| compound | symmetry | system | method | remark | result | observed |
|---|---|---|---|---|---|---|
| BaAgCrSe3 | P21/m | - | r2SCAN | - | vibrational entropy at 50 K 37.2 J/(mol K); vibrational entropy at 100 K 98.4 J/(mol K); vibrational entropy at 200 K 186.6 J/(mol K); vibrational entropy at 298 K 243.0 J/(mol K); vibrational entropy at 600 K 345.6 J/(mol K); vibrational entropy at 1000 K 421.2 J/(mol K) | - |
| TaMoCo4Al2 | P4/mmm | biaxially strained by -0.75% in the (001) plane | PBEsol+DMFT | - | Sommerfeld coefficient γ 64.448 mJ/(mol K²) | - |
| SrPd3AgIn | P-6m2 | - | r2SCAN | - | convex hull distance ΔE_hull 32 meV atom⁻¹; cohesive energy (E_coh) 3.76 eV atom⁻¹; electronic DOS g(E_F) 0.33 per eV per atom; band-structure Sommerfeld coefficient γ_band 4.68 mJ/(mol K²); density 8.52 g/cc | - |
| CaNiCu | Cm | - | r2SCAN | - | convex hull distance ΔE_hull 64 meV atom⁻¹; cohesive energy (E_coh) 3.60 eV atom⁻¹; electronic DOS g(E_F) 0.57 per eV per atom; band-structure Sommerfeld coefficient γ_band 4.02 mJ/(mol K²); density 4.93 g/cc | - |
| Ta5Mn4Ni | P4/mmm | biaxially strained by +2% in the (001) plane | PBEsol+DMFT | - | Sommerfeld coefficient γ 17.92 mJ/(mol K²) | - |
| TaW2Mo | P4mm | - | PBEsol+DMFT | - | Sommerfeld coefficient γ 3.932 mJ/(mol K²) | - |
| HfTiTa6Si4 | Amm2 | - | PBEsol+DMFT | - | Sommerfeld coefficient γ 16.33 mJ/(mol K²) | - |
| SiO2 | C222 | - | r2SCAN | - | heat capacity C_v at 50 K 7.2 J/(mol K); heat capacity C_v at 100 K 16.5 J/(mol K); heat capacity C_v at 200 K 33.0 J/(mol K); heat capacity C_v at 298 K 44.1 J/(mol K); heat capacity C_v at 600 K 62.1 J/(mol K); heat capacity C_v at 1000 K 69.6 J/(mol K) | SiO2 (quartz, P3121): heat capacity 44.4 J/(mol K) (300 K, constant stress) |
| Cs2TeI6 | Fm-3m | - | r2SCAN+rVV10 | - | vibrational entropy at 50 K 158.4 J/(mol K); vibrational entropy at 100 K 288.9 J/(mol K); vibrational entropy at 200 K 436.5 J/(mol K); vibrational entropy at 298 K 524.7 J/(mol K); vibrational entropy at 600 K 680.4 J/(mol K); vibrational entropy at 1000 K 794.7 J/(mol K) | - |
| amorphous germanium-antimony-tellurium (8.3 at.% Ge, 33.3 at.% Sb and 58.3 at.% Te) | - | - | r2SCAN+rVV10 | a learned potential made the glass | vibrational entropy S_vib at 300 K 6.00 k_B per atom; zero-point energy 17.5 meV atom⁻¹ | - |
| MgHg2S3 | Cmc21 | - | r2SCAN+rVV10 | - | heat capacity C_v at 50 K 52.8 J/(mol K); heat capacity C_v at 100 K 87.6 J/(mol K); heat capacity C_v at 200 K 124.8 J/(mol K); heat capacity C_v at 298 K 137.4 J/(mol K); heat capacity C_v at 600 K 146.4 J/(mol K); heat capacity C_v at 1000 K 148.2 J/(mol K) | - |
| Ti2PdCu2Zn2(10-11) surface | R-3m | slab thickness = 7.2 Å | PBEsol+DMFT | - | Sommerfeld coefficient γ 14.343 mJ/(mol K²) | - |
| Mg3InGa7 | Cmcm | - | r2SCAN | - | convex hull distance ΔE_hull 103 meV atom⁻¹; cohesive energy (E_coh) 2.52 eV atom⁻¹; electronic DOS g(E_F) 0.29 per eV per atom; band-structure Sommerfeld coefficient γ_band 7.4 mJ/(mol K²); density 5.10 g/cc | - |
| Ta2Fe3Ni | R-3m | - | PBEsol+DMFT | - | Sommerfeld coefficient γ 65.88 mJ/(mol K²) | - |
| Cu2CdSnTe2Se2 | Fmm2 | - | r2SCAN+rVV10 | - | convex hull distance ΔE_hull 32 meV atom⁻¹; cohesive energy (E_coh) 3.26 eV atom⁻¹; electronic DOS g(E_F) 0.013 per eV per atom; band-structure Sommerfeld coefficient γ_band 0.24 mJ/(mol K²); density 5.95 g/cc; formation energy E_f calculated with spin–orbit coupling (SOC) -0.317 eV atom⁻¹ | - |
| CaRu2Ni3 | P6/mmm | - | PBEsol+DMFT | - | Sommerfeld coefficient γ 58.518 mJ/(mol K²) | - |